First-principles data

non-crystalline Zr33.33O66.67, Mo substitutional on Zr, ⟨…⟩ over sites / r²SCAN (remark: the same calculation in HSE06 failed its lab check; a learned potential made the glass) / transition level above valence band (+2/+1): 1.78 eV / transition level above valence band (+1/0): 2.31 eV / transition level above valence band (0/-1): 2.98 eV
interface of Sr0.5Pb0.5SnO3 with LaScO3 grown on Sr0.5Pb0.5SnO3(001) / a dielectric-dependent hybrid + SOC (remark: this method failed a lab check: barrier for electrons) / electron barrier from the first layer into the second: 2.440 eV
La2MoO6 (space group #142), H interstitial defect, Δμ at the growth limit of lowest defect ΔH_f / r2SCAN with HSE06 band edges / formation energy with Fermi level at valence band top (charge +1): -1.50 eV / formation energy with Fermi level at valence band top (charge 0): 1.49 eV / formation energy with Fermi level at valence band top (charge -1): 5.20 eV
Ta3InC (space group #63) / r²SCAN / colour CIELAB (L*): 77 / colour CIELAB (a*): 1 / colour CIELAB (b*): 5 / colour CIELAB (C*): 5
AuPuO5 (space group #2) / r²SCAN / net magnetic moment: 0.00 μB per atom
marcasite-type osmium ditelluride, p-type conduction / HSE06 + SOC / highest power factor over relaxation time (with a coefficient of at least 100 microvolt per K, 300 K): 5.3 ×10¹⁰ W/(m K² s)
(011) Na6ZnZr3Si2O8(PO4)4 surface (space group #1) / r2SCAN+rVV10 / surface energy: 1.00 J/m²
ScWN3 (space group #11), W on the Sc site, assuming phase equilibrium with the bulk decomposition products / r2SCAN with HSE06 band edges / formation energy with Fermi level at valence band top (charge +3): -3.48 eV / formation energy with Fermi level at valence band top (charge +2): -1.93 eV / formation energy with Fermi level at valence band top (charge +1): -0.18 eV / formation energy with Fermi level at valence band top (charge 0): 2.15 eV / formation energy with Fermi level at valence band top (charge -1): 4.27 eV
Mo2Al2C (space group #194) / HSE06 / calculated band gap: 0.00 eV
Ag3CuIn (space group Pnma), (100) surface, 10.5 Å film / HSE06 / work function: 4.16 eV
α-ThC2 (space group C2/c) / r²SCAN / states at the Fermi level per eV per atom of its element (Th 6d): 0.31 / states at the Fermi level per eV per atom of its element (Th 5f): 0.28 / states at the Fermi level per eV per atom of its element (C 2p): 0.19
Nb3Fe (space group #225) / PBEsol / lowest optical phonon at the zone centre (negative if imaginary): 213.5 cm⁻¹
PdSn6Bi2 (space group #189) / r2SCAN+rVV10 / unscreened plasma energy of free electrons: 4.71 eV / least unscreened plasma energy over polarisations: 4.59 eV / lowest plasmon: 13.44 eV / plasmonic quality −ε1/ε2 at 633 nm: 0.76 / sunlight absorbed by an opaque piece: 24 % / daylight through a 10 nm film: 12 %
Ti2AlGe3 (space group #38) / r²SCAN / permittivity at 633 nm (ε1): 10 / permittivity at 633 nm (ε2): 22
CsRb2I3 (space group #164) / r2SCAN+rVV10 / mean Bader charge (Cs): 0.81 e / mean Bader charge (Rb): 0.83 e / mean Bader charge (I): -0.82 e
SrTi4O8 (space group #2) / r2SCAN+U and HSE06 / strongest infrared line: 310 cm-1 / strongest infrared line's intensity: 2826 km/mol / total infrared intensity: 14026 km/mol / highest polar longitudinal frequency: 765 cm-1
boron nitride (BN), diffusion of interstitial H, zinc-blende, singly negative / CCSD(T) embedded in RPA+ (remark: this method missed its lab check) / migration barrier (in all three dimensions): 1.42 eV
MnPt7Si2 (space group I4/mmm) / r²SCAN (remark: metallic, and in good metals electrons carry most of the heat) / bulk over shear modulus: 2.87 / longitudinal sound speed: 4.52 km/s / transverse sound speed: 2.20 km/s / mean sound speed: 2.47 km/s / Debye temperature: 297 K / minimum lattice thermal conductivity: 0.81 W/(m K)
(401) Zr2ON2 surface (space group #12) / r²SCAN / surface energy: 1.38 J/m²
Sc2NiGa8 (space group P4/mmm) / r²SCAN / resistivity times mean free path along worst axis: 24.7 ×10⁻¹⁶ Ω m²
half-Heusler LuNiBi, gap: HSE06, wavelength: 365, period: 100, width: 30, height: 150 / Meep, on r2SCAN with the gap of HSE06 / wire-grid extinction ratio at 365 nm: 32.6 dB / wire-grid transmittance at 365 nm: 64 %
CuZnRhO4 (space group #74) / r2SCAN+U / calculated band gap: 0.00 eV
skutterudite LaRu4P12 / LAK / isotropic shear modulus: 106 GPa / isotropic Young's modulus: 258 GPa / isotropic Poisson's ratio: 0.223 / elastic constant C11: 286 GPa / elastic constant C12: 90.3 GPa / elastic constant C13: 90.3 GPa
YScV2O8 (space group I-4), +1.5% biaxial strain in the (001) plane, other dimensions held / MS-PBEl / energy relative to the unstrained cell: 4.780 meV/atom / mean in-plane stress, positive in tension: 4.985 GPa